First-principles data

crystal, symmetry, theory, "κ-weighted median phonon MFP (r2SCAN, BTE, 300 K) [nm]", "isotopically pure average lattice thermal conductivity at 300 K (r2SCAN, BTE) [W/mK]", "4-phonon to total scattering rate ratio for heat-carrying modes (phonon BTE, r2SCAN, 300 K) [%]", "phonon thermal conductivity κph in the direction where it is highest, from the Boltzmann equation with r2SCAN at 300 K [W/mK]"
α-GeTe, R3m, r2SCAN+rVV10, 13.9, 4.10, 15, 4.61